With r²SCAN, we obtain for Ir9Si5 (P-3m1) a total spin moment of 0.00 μB per formula unit.
With HSE, we obtain for L12 VNi3 (remark: other calculations of this phase find no net moment) a magnetic moment per formula unit of 1.20 μB.
Calculations on LiMnF4 (#14) with WC (remark: other calculations of this phase find no net moment) yield a magnetic moment of 4.00 μB/formula unit.
Calculations on Cs6Cu2Si2Te7Se (#6) with r²SCAN yield a total magnetic moment of 0.00 μB/formula unit.
Calculations on GdZn2Si2 (I4/mmm) with GGA-PBEsol (remark: another spin order may be lower) yield a total magnetic moment of 6.87 μB/formula unit.
With r2SCAN+U, we obtain for MoF3 (R-3c) a total magnetic moment of 0.00 μB per formula unit.
Calculations on MnCo (#123) with GGA-PBE (remark: other calculations of this phase find no net moment) yield a net moment per formula unit of 0.89 μB.
With GGA-PBEsol, we obtain for RhTi4N3 (P63/mmc) a magnetic moment of 0.00 μB per formula unit.
With r²SCAN, we obtain for ZnGa2GeN4 (Pc) a magnetic moment of 0.00 μB/formula unit.
Calculations on Gd3Sc3TeO12 (#146) with GGA-PBEsol (remark: another spin order may be lower) yield a magnetic moment per formula unit of 21.00 μB.
With r²SCAN, we obtain for sodium lutetium fluoride (#143) a total spin moment per formula unit of 0.00 μB.
With LDA+U, we obtain for wolframite-type manganese molybdate (#13) (remark: not the ground state) a total magnetic moment of 5.00 μB per formula unit.
Calculations on K2NiF4-type Ca2GeO4 (I4/mmm) with HSE yield a total magnetic moment of 0.00 μB/formula unit.
With PW91, we obtain for MnZn3 (#65) (remark: not the ground state) a total magnetic moment of 2.59 μB/formula unit.
With r²SCAN, we obtain for MnIr2Al4 (#166) a magnetic moment of 3.33 μB per formula unit.
With r²SCAN, we obtain for AgMnSnSe4 (Imma) a total magnetic moment per formula unit of 3.95 μB.